magnesium zinc oxide Mg₃ZnO₄ [No. 221], (001) biaxial strain, ε = -3% by PBE -> energy relative to the unstrained cell 17.85 meV/atom, mean in-plane stress, positive in tension -10.24 GPa
α-Ta2C [P-3m1], -0.5% biaxial strain in the (0001) plane by revPBE -> computed band gap 0.00 eV [lab value: unstrained Ta2C (P-3m1): band gap 0 eV (a metal, no gap)]